DFT results

Q: What does r2SCAN meta-GGA give for RhGaZn3O6 [R3m] (at 300 kelvin)?
A: The median speed of the phonons responsible for heat conduction along the easiest heat-flow direction is 2.5 km/s and the median lifetime of phonons carrying heat along the best-conducting direction is 20 ps.

Q: What does r²SCAN with HSE06 band edges give for N on the Se site (N_{Se}) in defect chalcopyrite Ga2ZnSe4 (remark: further charges may be stable)?
A: The ZPL (e⁻ capture at q = 0) is 1.66 eV, the reorganization energy for electron capture by the q = 0 defect is 0.40 eV, the average phonon energy for electron capture in charge state 0 is 31 meV, the S (Huang–Rhys, lower bound) for e⁻ capture at q = 0 is 13.0, the classical activation energy for non-radiative electron capture by a centre of charge 0 is 1.00 eV and the vertical emission energy for radiative electron capture by the 0 state is 1.27 eV.

Q: What does r2SCAN meta-GGA give for C18H36B20Cu2 [P-1]?
A: The r²SCAN bandgap excluding SOC is 3.27 eV.

Q: What does HSE06 hybrid DFT give for Sc4Au6CuAg [I4mm]?
A: The bulk modulus is 119 GPa.

Task: estimate the r2SCAN meta-GGA result for BaNb3S6 [P63/mcm].
Answer: color coordinate L* 65, colour parameter a* -3, b* -3 and C*ab 4

Q: What does r2SCAN meta-GGA give for Ni3C [R-3c]?
A: The λ at the reflectance dip is 440 nm and the reflectivity at the dip wavelength is 42 %.

Q: What does r²SCAN+rVV10 give for tetragonal TlSe [I4/mcm]?
A: The mass density is 8.32 g/cm3, the signed distance to the hull of all other phases (positive above) is -26 meV/atom and the atomization energy per atom is 2.90 eV/atom.
Measurements on it find a density of 8.2 g/cm³ (tetragonal).

Q: What does HSE06 + spin-orbit coupling give for holes in β-GaSe [P63/mmc]?
A: The thermopower S with 1e+18 carriers/cm³ at 300 K is 431 uV/K, the thermopower S with 1e+19 carriers/cm³ at 300 K is 238 uV/K, the thermopower S with 1e+20 carriers/cm³ at 300 K is 84 uV/K and the thermopower S with 1e+21 carriers/cm³ at 300 K is 6 uV/K.

Q: What does r2SCAN meta-GGA give for In4Rh2Ti5 [Pbam]?
A: The Fermi-level density of states is 0.48 per eV per atom.

Q: What does r²SCAN+rVV10 give for Ag3InZrTe4 [P-43m]?
A: The minimum Zr–Te interatomic distance is 2.74 Å, the minimum Ag–Te interatomic distance is 2.86 Å and the minimum In–Te interatomic distance is 3.09 Å.

Task: estimate the HSE06 hybrid DFT result for PuNiNaSe3 [Cmcm].
Answer: computed minimum direct band gap 0.14 eV

Q: What does r²SCAN+rVV10 give for C9H8ClCoN3O3 [Cc]?
A: The bulk modulus is 26 GPa.

Task: estimate the PBE0 result for a Lu–F defect pair (Lu_{Hf}–F_{i}) in monoclinic HfO2 (remark: the host may rearrange around Lu_Hf–F_i(-1); Lu_Hf–F_i can rearrange into a lower defect).
Answer: trap level Et − Ev (−/2−) 2.01 eV

Q: What does r2SCAN meta-GGA give for OsYCa2O6 [P21/c]?
A: The cohesive energy with SOC is 6.06 eV/atom.

Q: What does HSE06 + spin-orbit coupling give for hole carriers in La3ONS2 [C2/m]?
A: The thermopower S with 1e+18 carriers/cm³ at 900 K is 809 uV/K, the thermopower S with 1e+19 carriers/cm³ at 900 K is 611 uV/K, the thermopower S with 1e+20 carriers/cm³ at 900 K is 412 uV/K and the thermopower S with 1e+21 carriers/cm³ at 900 K is 212 uV/K.

Task: estimate the HSE06 hybrid DFT result for CoMg30SrO32 [P4/mmm].
Answer: computed E_gap 4.47 eV